Within r²SCAN, 24R-SiC (R3m) (at 600 K) is found to have a median free path (heat carriers) of 110 nm, a median speed (heat carriers) of 6.9 km/s and a median lifetime (heat carriers) of 18 ps. Pd9Zr2La (P4/mmm) was studied in r²SCAN, where its mean Bader charge (La) equals 1.44 e, its mean Bader charge (Zr) equals 1.81 e and its mean Bader charge (Pd) equals -0.56 e. Within r²SCAN, Th3GeSi (Cmmm) is found to have a net magnetic moment of 0.00 μB/atom. BaLiNaGeS4 (I-4) was studied in r²SCAN, where its hole mass (in the ab plane) equals 1.4 m_e and its hole mass (along c) equals 2.0 m_e. Within r²SCAN, AlFe10Mn4B4 (P-42m) is found to have a bulk modulus of 181 GPa. Valence-band holes in ordered Sr0.5Ca0.5S (R-3m) was studied in HSE06 + spin-orbit coupling, where its highest power factor over relaxation time (300 K) equals 9.3 ×10¹⁰ W/(m K² s), its highest power factor over relaxation time (600 K) equals 31 ×10¹⁰ W/(m K² s) and its highest power factor over relaxation time (900 K) equals 56 ×10¹⁰ W/(m K² s). Within r²SCAN with HSE06 band edges, interstitial O in BaGa2Si2O8 (C2/c) is found to have a transition level above valence band (-1/-2) of 3.55 eV and a transition level below conduction band (-1/-2) of 2.45 eV. Within HSE06 + spin-orbit coupling, valence-band holes in GaAgBaF6 (P312) (remark: The holes are so heavy that they may hop rather than move in bands, which the calculation assumes) is found to have a Seebeck coefficient at 300 K (doping 1e+18 per cm³) of 829 μV/K, a Seebeck coefficient at 300 K (doping 1e+19 per cm³) of 630 μV/K, a Seebeck coefficient at 300 K (doping 1e+20 per cm³) of 432 μV/K and a Seebeck coefficient at 300 K (doping 1e+21 per cm³) of 233 μV/K.